Calculations on scheelite lutetium niobate (+0.5% biaxial strain in the (001) plane) with HSE06 yield a theoretical minimum direct energy gap of 5.438 eV. Calculations on orthorhombic SnBrI (space group Pnma, orthorhombic) (+1% biaxial strain in the (001) plane) with rVV10 yield a theoretical minimum direct energy gap of 2.223 eV. Calculations on monoclinic ordered Cs0.5Rb0.5AlS2 (space group C2, monoclinic) with HSE06 yield a theoretical minimum direct energy gap of 4.444 eV. Calculations on rhombohedral ZnS (zinc(II) sulfide) (space group R3m, rhombohedral) (on the lattice of ZnSe) with DSH+SOC yield a theoretical minimum direct energy gap of 3.253 eV. Measurements on unstrained ZnS (cubic, F-43m) find a band gap of 3.8 eV (single crystal). With HSE06, we obtain for Sn2OH2 (space group C2/m) (on the lattice of Sn2OF2) a theoretical minimum direct energy gap of 0.859 eV. Calculations on triclinic C12H16NiO2S8 (space group P-1, triclinic) (at 4 GPa) with vdW-DF3-opt2 yield a theoretical minimum direct energy gap of 0.471 eV. Calculations on orthorhombic Lu2S3 (lutetium(III) sulfide) (space group Fddd, orthorhombic) with HSE06 yield a theoretical minimum direct energy gap of 2.521 eV. With GW (G0W0 from LDA), we obtain for trigonal Ca2MgSe3 (space group P-3m1, trigonal) a theoretical minimum direct energy gap of 3.742 eV. Calculations on rhombohedral SiCl3 (space group R-3, rhombohedral) (at 4 GPa) with rVV10 yield a theoretical minimum direct energy gap of 4.827 eV. With mBEEF, we obtain for the (010) surface plane of orthorhombic BaAg2Te2 (space group Pnma, orthorhombic) (4.6 Å film) a theoretical minimum direct energy gap of 1.772 eV. Calculations on tetragonal Ba2HfSe4 (space group I4/mmm, tetragonal) with PBEsol yield a theoretical minimum direct energy gap of 0.514 eV. With HSEsol, we obtain for GaSBr (space group Amm2) a theoretical minimum direct energy gap of 3.326 eV.